Task: estimate the phonons alone in r²SCAN, at 300 K result for LiNi (P6̄m2).
Answer: mean free path of conduction electrons at 300 K with the r2SCAN meta-GGA 14.8 nm

Task: estimate the HSE06, with the vacuum from r²SCAN+rVV10 result for UTaO₅F(100) (P1̄).
Answer: surface ionization energy (HSE06) 10.10 eV and E_vac − EC (HSE06) 6.15 eV

Q: What does PBEsol give for a neutral O vacancy defect (Vac_O) (site 1 of 4) in Y₂TaNbO₈ (C2) (24-atom cell, μi = μi(pure element))?
A: The E_f is 5.98 eV.

Task: estimate the r2SCAN result for LiCu5P2 (Immm).
Answer: net magnetic moment μ 0.00 Bohr magnetons per atom